Simulation summary

antiperovskite Sr$_3$NSb [Pm$\bar{3}$m] by DFT (LDA) => volume of the conventional unit cell (Z = 1) 131.2 Å³, volume per atom 26.24 Å³
B2C [P4/mbm] by DFT-HSE06 => cell volume V (12 atoms) 120.8 Å³